{"formula": "CsCuSeBr6", "sg": "No. 5", "xc": "r2SCAN+rVV10", "volume [Å³/atom]": 34}
{"formula": "intermetallic Cr3Re4", "sg": "No. 139", "xc": "MACE-MPA-0 (machine-learned potential)", "volume [Å³/atom]": 14}
{"formula": "LuSF", "sg": "No. 166", "xc": "r2SCAN", "nearest neighbours (Lu–F) [Å]": 2.29, "nearest neighbours (Lu–S) [Å]": 2.68}
{"formula": "tetragonal zircon bismuth vanadate", "sg": "No. 141", "xc": "RPBE", "energy of formation [eV/atom]": -1.9}
{"formula": "intermetallic Pd4Cu3Zn", "sg": "No. 139", "xc": "r2SCAN", "states at the Fermi level per eV per atom of its element (Pd 4d)": 0.15, "states at the Fermi level per eV per atom of its element (Cu 3d)": 0.15, "states at the Fermi level per eV per atom of its element (Zn 3d)": 0.007}
{"formula": "tin tantalum vanadium oxide (SnTaV3O12)", "sg": "No. 161", "xc": "r2SCAN", "hole mass (in the ab plane) [m_e]": 4.6, "hole mass (along c) [m_e]": 4.2}
{"formula": "Y2CoSi3", "sg": "P6/mmm", "xc": "r2SCAN", "field gradient Vzz (Co) [×10²¹ V/m²]": 3.50, "field gradient's asymmetry (Co)": 0.00, "quadrupole coupling size (Co) [MHz]": 35.5, "highest NQR line (Co) [MHz]": 7.61, "field gradient Vzz (Si) [×10²¹ V/m²]": -2.09, "field gradient's asymmetry (Si)": 0.82}
{"formula": "sodium iridium oxide (NaIrO3)", "sg": "No. 63", "xc": "r2SCAN", "field gradient Vzz (Na) [×10²¹ V/m²]": 0.42, "field gradient's asymmetry (Na)": 0.15, "quadrupole coupling size (Na) [MHz]": 1.05, "highest NQR line (Na) [MHz]": 0.526}
{"formula": "amorphous Zr0.7Lu0.3O1.85/gallium nitride heterojunction", "xc": "dielectric-dependent PBE0", "remark": "a learned potential made the glass", "calculated insulator gap [eV]": 5.647}
{"formula": "gadolinium bismuth oxide (Gd6BiO12)", "sg": "No. 148", "xc": "r2SCAN", "bulk modulus [GPa]": 147}
{"formula": "intermetallic La3Ni2Zn9", "sg": "No. 71", "xc": "r2SCAN", "unscreened plasma energy of free electrons [eV]": 3.40, "least unscreened plasma energy over polarisations [eV]": 2.82, "lowest plasmon [eV]": 12.77, "plasmonic quality −ε1/ε2 at 633 nm": 0.26, "sunlight absorbed by an opaque piece [%]": 35, "daylight through a 10 nm film [%]": 24}
{"formula": "tetragonal bismuth oxyiodide (001) deposited on cubic barium stannate (100), coincidence cell 3", "xc": "r2SCAN+rVV10", "work of separation [J/m²]": 0.321, "shortest distance across [Å]": 3.33, "interface dipole [eV]": -0.279}
{"formula": "intermetallic MnInSn", "sg": "No. 47", "xc": "PBEsol", "volume [Å³/atom]": 21}
{"formula": "MgBeSi2P4", "sg": "I-4", "case": "Li on Be's site, in the growth that favours it most", "xc": "r2SCAN with HSE06 band edges", "remark": "further charges may be stable", "formation energy with Fermi level at valence band top (charge +1) [eV]": 1.33, "formation energy with Fermi level at valence band top (charge 0) [eV]": 1.18, "formation energy with Fermi level at valence band top (charge -1) [eV]": 1.39}
{"formula": "CaLa5Si12ON21", "sg": "Cm", "xc": "r2SCAN+U, at the ground state's structure", "estimated depth of Ce³⁺'s 5d level below the conduction band [eV]": 0.58}
{"formula": "intermetallic Sc5MnIr6", "sg": "No. 71", "xc": "r2SCAN + SOC", "magnetic hardness parameter": 1.86, "bound on the energy product [kJ/m³]": 15, "spin magnetisation [T]": 0.28}
{"formula": "amorphous zirconium titanium lanthanum oxide (Ti/(Zr+Ti+La) = 0.3, La/(Zr+Ti+La) = 0.2)", "xc": "r2SCAN+rVV10", "remark": "a learned potential made the glass", "harmonic heat capacity (100 K) [J/(g K)]": 0.188, "harmonic heat capacity (150 K) [J/(g K)]": 0.290, "harmonic heat capacity (200 K) [J/(g K)]": 0.368, "harmonic heat capacity (250 K) [J/(g K)]": 0.426, "harmonic heat capacity (300 K) [J/(g K)]": 0.467, "harmonic heat capacity (400 K) [J/(g K)]": 0.520}
{"formula": "orthorhombic Y3TaO7(110) deposited on trigonal hafnium diselenide (0001)", "xc": "r2SCAN+rVV10", "work of separation [J/m²]": 0.68, "shortest distance across [Å]": 2.01, "interface dipole [eV]": -0.66}
{"formula": "SrFeTeO6", "sg": "C2", "case": "at 600 K", "xc": "r2SCAN+U", "lattice thermal conductivity [W/(m K)]": 3.2, "isotopically pure lattice thermal conductivity [W/(m K)]": 3.2, "lattice thermal conductivity in 100 nm grains [W/(m K)]": 2.7, "lattice thermal diffusivity [mm²/s]": 1.1, "isochoric heat capacity [MJ/(m³ K)]": 2.78, "heat capacity weighted anharmonic linewidth percent of frequency": 3.4}
{"formula": "sodium nickel oxide (Na2NiO2)", "sg": "No. 36", "xc": "r2SCAN and r2SCAN+U", "remark": "signs depend on the cell's orientation", "Pockels coefficient (r51) [pm/V]": -1.43, "Pockels coefficient (r13) [pm/V]": -0.53, "Pockels coefficient (r23) [pm/V]": -0.09}
{"formula": "palladium gold antimonide (PdAu14Sb)", "sg": "No. 38", "xc": "r2SCAN", "resistivity times mean free path along worst axis [×10⁻¹⁶ Ω m²]": 16.3}
{"formula": "potassium lead indium chloride (KPbInCl6)", "sg": "No. 163", "xc": "r2SCAN+rVV10", "energy above hull [meV/atom]": 33, "cohesive energy [eV/atom]": 3.25, "density [g/cm³]": 3.47, "formation energy with spin-orbit coupling [eV/atom]": -1.599}
{"formula": "Pb5S4Se", "sg": "R3m", "xc": "revPBE0", "calculated smallest direct gap [eV]": 3.301}
{"formula": "FeMoCl6", "sg": "P-31c", "xc": "r2SCAN + SOC", "magnetic anisotropy constant [MJ/m³]": 0.11, "magnetic anisotropy energy [meV per magnetic atom]": 0.066}
{"formula": "intermetallic ScHfFeCo", "sg": "No. 216", "xc": "r2SCAN", "remark": "metallic, and in good metals electrons carry most of the heat", "bulk over shear modulus": 1.62, "longitudinal sound speed [km/s]": 4.97, "transverse sound speed [km/s]": 2.89, "mean sound speed [km/s]": 3.21, "Debye temperature [K]": 384, "minimum lattice thermal conductivity [W/(m K)]": 0.97}
{"formula": "cesium gallium selenide (CsGaSe2)", "sg": "No. 15", "xc": "SOGGA", "remark": "without LO-TO splitting", "top optical phonon [cm-1]": 285}
{"formula": "cubic antiperovskite Ca3SnO", "case": "-1.5% uniaxial strain along [111]", "xc": "LDA", "energy relative to the unstrained cell [meV/atom]": 2.101, "uniaxial stress, positive in tension [GPa]": -2.045}
{"formula": "NaLa2SbO6", "sg": "No. 14", "xc": "r2SCAN+U", "energy of formation [eV/atom]": -2.9}
{"formula": "intermetallic Ca2NiIn2", "sg": "No. 12", "xc": "r2SCAN", "states at the Fermi level per eV per atom of its element (Ca 3d)": 0.39, "states at the Fermi level per eV per atom of its element (Ni 3d)": 0.50, "states at the Fermi level per eV per atom of its element (In 5s)": 0.046, "states at the Fermi level per eV per atom of its element (In 5p)": 0.67}
{"formula": "Na3LiMn2O6", "sg": "C2/m", "xc": "r2SCAN+U shifted to the HSE06 gap", "onset of direct absorption at 1 per μm [eV]": 3.79, "calculated onset above band gap [eV]": 0.09, "onset of direct absorption at 10 per μm [eV]": 3.95, "direct absorption at 589 nm [per μm]": 0.00, "efficiency of an ideal solar cell 0.5 μm thick by direct absorption [%]": 0.3}
{"formula": "Ga4AsP2Sb", "sg": "No. 82", "xc": "SCAN", "hole mass (harmonic mean over directions) [m_e]": 0.179}
{"formula": "lanthanum bismuth arsenide (La8Bi5As)", "sg": "No. 82", "xc": "r2SCAN+rVV10", "energy of formation [eV/atom]": -1.2}